With r2SCAN+rVV10, we obtain for the orthorhombic CaZrO3(010)/face-centered cubic Pt(100) interface (remark: it rests on a soft mode; this method missed its lab check) a film's out-of-plane static permittivity of 47.0.

With r2SCAN+rVV10, we obtain for the t-ZrO2(101)/α-Al(111) interface (remark: it rests on a soft mode; this method missed its lab check) a film's out-of-plane static permittivity of 48.6.